DFT results

According to PBEsol+SOC, AgEuFTe (P4/nmm, tetragonal) (remark: another spin order may be lower) has a net magnetic moment of 6.96 μB per formula unit.
According to r²SCAN, MgCeSn2 (I-42m) has a net magnetic moment of 0.95 μB per formula unit.
According to r²SCAN, CCoY (P4_2/mmc, tetragonal) (remark: other calculations of this phase find no net moment) has a net magnetic moment of 1.06 μB per formula unit.
At the HSE06 level, ZrOS (P213) shows a net magnetic moment of 0.00 μB per formula unit.